Computed values

[WC] Zr3Si3N8 in R-3m: unit cell volume (hexagonal axes) = 460.4 Å³, number of atoms in the cell = 42